Computed values

La₂ScO₄ (Cmce, no. 64) by DFT (PBE) -> largest atomic magnetic moment 0.06 μB, magnetic polarization J 0.05 T, Fermi-level spin polarization magnitude 13 %, energy gain of the FM state over the most stable alternative spin configuration 4 meV per magnetic atom
K₂AgFeI₆ (P2₁/c, no. 14) by r2SCAN+rVV10 -> largest atomic magnetic moment 3.81 μB, magnetic polarization J 0.00 T, energy gain of the FM state over the most stable alternative spin configuration -48 meV per magnetic atom
Sc₃NiCuSi (Cmcm, no. 63) by r2SCAN meta-GGA -> largest atomic magnetic moment 0.05 μB, magnetic polarization J 0.02 T, Fermi-level spin polarization magnitude 2 %, energy gain of the FM state over the most stable alternative spin configuration 2 meV per magnetic atom
MnCr₂Se₄ (C2/m, no. 12) by r2SCAN meta-GGA -> largest atomic magnetic moment 4.34 μB, magnetic polarization J 0.87 T, energy gain of the FM state over the most stable alternative spin configuration 24 meV per magnetic atom